Computed values

formula, symmetry, method, result
AlSiO3, No. 162, r2SCAN, unit-cell volume 112.9 Å³; number of atoms in the cell 10
Li3CuF6, No. 148, r²SCAN+U+rVV10, unit-cell volume (hexagonal axes) 588.6 Å³; number of formula units Z 6; volume per atom 9.810 Å³
YHf3N5, No. 63, r2SCAN, unit-cell volume (Z = 4) 451.8 Å³; volume per atom 12.55 Å³
RhNiCu2, No. 225, PET-OMat-S (machine-learned potential), unit-cell volume (16 atoms) 196.7 Å³; volume per atom 12.29 Å³
CsSnBrI2 perovskite, No. 123, rev-vdW-DF2, unit-cell volume 232.1 Å³; number of atoms in the cell 5
HfTi2O6, No. 147, r²SCANh, unit-cell volume (9 atoms) 98.01 Å³
Mo2IrNi, P4/mmm, BLYP, unit-cell volume 58.89 Å³; number of atoms in the cell 4
face-centered cubic ruthenium metal, -, LDA, unit-cell volume 52.71 Å³; number of atoms in the cell 4